Crystal; Symmetry; Case; Method; Remark; Seebeck coefficient at 300 K and a carrier concentration of 1e+18 cm⁻³ [uV/K]; Seebeck coefficient at 300 K and a carrier concentration of 1e+19 cm⁻³ [uV/K]; Seebeck coefficient at 300 K and a carrier concentration of 1e+20 cm⁻³ [uV/K]; Seebeck coefficient at 300 K and a carrier concentration of 1e+21 cm⁻³ [uV/K]
cubic double perovskite strontium aluminum tantalate; -; electrons in the conduction band; r2SCAN + spin-orbit coupling; -; -560; -363; -180; -64
beta-sodium trioxovanadate(V); -; p-type carriers; r2SCAN + spin-orbit coupling; The holes are so heavy that they may hop rather than move in bands, which the calculation assumes; 835; 637; 439; 246
AgTaF6 (silver hexafluorotantalate); P-31c, No. 163; electrons in the conduction band; HSE06 + spin-orbit coupling; The electrons are so heavy that they may hop rather than move in bands, which the calculation assumes; -738; -540; -342; -148
MoAl5; P6_322, No. 182; electrons in the conduction band; HSE06 + spin-orbit coupling; -; 3; 3; 3; 2